Compound; Space group; System; Method; Median group velocity of heat-carrying phonons along the direction of lowest thermal conductivity [km/s]; Median heat-carrier lifetime in the least thermally conductive direction [ps]
PbSb2O6; P-31m; at 300 K; DFT-r2SCAN; 1.4; 10